Calculated properties

HISS predicts that a (010)-oriented Ca2AlSi surface in Amm2 (15.5 Å film) (remark: doubtful: it includes the strain energy of another functional's geometry) has a surface energy per unit area of 0.94 J/m².